First-principles data

At the DFT-r2SCAN level, Ta5Cu [C2/m] shows a mean distance from the Cu site to its 8 nearest neighbours of 2.781 Å.